Simulation summary

compound, symmetry, functional, result
ULi2O4, "Cmmm, orthorhombic", MS-PBEl, unit cell volume 182.8 Å³; number of atoms in the cell 14
V8N, "P42/mnm, tetragonal", GGA-PBEsol, unit cell volume (18 atoms) 218.2 Å³; volume per atom 12.12 Å³
AlCoSi, "P21/m, monoclinic", GGA-PBEsol, unit cell volume (6 atoms) 80.07 Å³; volume per atom 13.34 Å³
C7H9N, "Fdd2, orthorhombic", r2SCAN+rVV10, unit cell volume 1213 Å³; number of atoms in the cell 136